crystal; space group; system; theory; remark; ω_max(Γ) [cm^-1]
hexagonal RhSb; P63/mmc, No. 194; -; vdW-DF; without LO-TO splitting; 193
SrCu2GeS4; P3221; -; DFT-r2SCAN; without LO-TO splitting; 401
Ba2ZnAsP; Pmmn; -; r2SCAN+rVV10; without LO-TO splitting; 247
Al3BP3Sb; Amm2; -; MACE-MPA-0 (machine-learned potential); without LO-TO splitting; 459
cubic BiNiLa; F-43m, No. 216; under +2.4% shear between [001] and [110]; DFT-PBEsol; without LO-TO splitting; 144
cubic ZnPd3; Pm-3m, No. 221; -; HISS; without LO-TO splitting; 222
cubic MnK2F6; Fm-3m, No. 225; -; r2SCAN+U; without LO-TO splitting; 632
tetragonal Cr3Ba2As2O2; I4/mmm, No. 139; -; DFT-r2SCAN; without LO-TO splitting; 436
MgCd2Zn5Te8; P3m1; -; PET-OMat-S+D3(BJ) (machine-learned potential); without LO-TO splitting; 286
tetragonal Mn2TbSi2; I4/mmm, No. 139; -; DFT-r2SCAN; without LO-TO splitting; 385
cubic Ag3Ca4F12; Im-3, No. 204; -; DFT-r2SCAN; without LO-TO splitting; 402
rhombohedral NbP6O12; R-3, No. 148; -; SevenNet-l3i5 (machine-learned potential); without LO-TO splitting; 887
trigonal Ga2Mg2Te2S3; P-3m1, No. 164; -; r2SCAN+rVV10; without LO-TO splitting; 445
monoclinic GaAl2Zn6V3; C2/m, No. 12; at 4 gigapascals; DFT-r2SCAN; without LO-TO splitting; 372
orthorhombic ZnY2BaO5; Pnma, No. 62; -; DFT-r2SCAN; without LO-TO splitting; 602
rhombohedral TaHf2Se6; R-3, No. 148; -; rVV10; without LO-TO splitting; 221
orthorhombic CoFe5Mn2; Imm2, No. 44; -; MACE-MPA-0 (machine-learned potential); without LO-TO splitting; 199
trigonal GaTaZrC; P-3m1, No. 164; -; PET-MAD-S 1.6 (machine-learned potential); without LO-TO splitting; 601
orthorhombic W7Ta; Cmmm, No. 65; -; DFT-HSE06; without LO-TO splitting; 230
trigonal Sn2GeSi9; P3m1, No. 156; -; rev-vdW-DF2; without LO-TO splitting; 465
CsNaMoCl6; P312; -2.4% biaxial strain in the (0001) plane; MACE-MPA-0 (machine-learned potential); without LO-TO splitting; 308
orthorhombic VFeMg14O16; Pmmm, No. 47; -; r2SCAN+U; without LO-TO splitting; 635
tetragonal Sn3NiBa; I4mm, No. 107; -; DFT-PBEsol; without LO-TO splitting; 205
B2 CuPd; Pm-3m, No. 221; (111) biaxial strain, ε = -1.5%; DFT-r2SCAN; without LO-TO splitting; 231
tetragonal Cu2TiY; P4/mmm, No. 123; -; DFT-PBEsol; without LO-TO splitting; 212
orthorhombic Cd4Pd4La3; Immm, No. 71; -; SevenNet-0 (machine-learned potential); without LO-TO splitting; 146
tetragonal ZnSr2BN3; P4/mmm, No. 123; -; MACE-MPA-0 (machine-learned potential); without LO-TO splitting; 1745
Ti3Pt4; I4/mmm; -; DFT-PBEsol; without LO-TO splitting; 268
LiSnBr3; P21/m; +1.12% shear strain between [100] and [010]; DFT-PBEsol; without LO-TO splitting; 334
trigonal ZnBe2As2; P3m1, No. 156; -; DFT-PBEsol; without LO-TO splitting; 585
tetragonal Si2BAs; I-42d, No. 122; -; DFT-r2SCAN; without LO-TO splitting; 752
monoclinic ZrRb2ClI3Br2; Cm, No. 8; [001] axis strained by +3%, remaining dimensions unchanged; DFT-r2SCAN; without LO-TO splitting; 295